formula	space group	system	functional	result
Os2NiBa4O12	R-3m, no. 166	-	r²SCAN+U	DOS at the Fermi level 0.27 per eV per atom
Be2Fe3Gd	P6/mmm, no. 191	-	r2SCAN meta-GGA	elastic shear modulus 65 GPa; Young modulus 163 GPa
SnPd2Ca	R-3m, no. 166	-	PET-MAD-S 1.6 (machine-learned potential)	lowest zone-center optical phonon frequency (negative if imaginary) 64.86 cm-1
BiMnWO6	Cc	at 600 K	r²SCAN+U	frequency ω at which the normalized cumulative κL of 100 nm grains reaches 50% 51 cm-1; frequency ω at which the normalized cumulative κL of 100 nm grains reaches 90% 326 cm-1
C4H10O2SSn	Pnma, no. 62	-	r²SCAN+rVV10	electron DOS mass mde 0.58 m0; Nc at 300 K 1.1e+19 cm^-3; energy of the next conduction band above the lowest one 0.28 eV; hole effective mass mh* 3.7 m0; valence band DOS mass 6.3 m0; effective DOS Nv (T = 300 K) 4e+20 cm^-3
iron(II) pyrophosphate (Fe2P2O7)	C2/m, no. 12	-	mBEEF	calculated bandgap energy 0.26 eV
Cs3K3HgF8	R-3m	-	r2SCAN meta-GGA	F 2p electron count per atom (filled states) 5.8; fluorine 2p band centre (filled states only, valence band top at zero) -1.29 eV
BaGe7P12	R-3, no. 148	(11-20) facet, top layer half a plane of BaGe, then P	r2SCAN meta-GGA	surface energy γ 0.83 J/m2